Calculated properties

- Al₃GaNb₂Zr₃ (P3̄m1): DFT (r2SCAN) density 6.09 g/cm³, energy above competing phases 125 meV/atom, cohesive energy 5.23 eV/atom, states at Fermi level 0.76 per eV per atom
- InGa2AlAs4 (P-42m): DFT (PBEsol) (remark: without LO-TO splitting) highest zone-center phonon 348 cm⁻¹
- AsEu₂I (R3̄m): r²SCAN+rVV10 volume 32.3 Å³ per atom
- Rh (Fm-3m): DFT (PBEsol) density of states within about 0.4 eV of the Fermi level 1.337 states/eV per atom, shear modulus (Hill average) 174.7 GPa, Young's modulus (Hill average) 438.0 GPa, elastic constant C11 471.1 GPa, elastic constant C12 208.6 GPa, elastic constant C44 211.6 GPa; vs experimental value: shear modulus = 149.19 GPa (298 K, average of experimental values), Young's modulus = 379 GPa (fcc), C11 = 413 GPa (single crystal), C12 = 194 GPa (single crystal), C44 = 184 GPa (fcc, 300 K)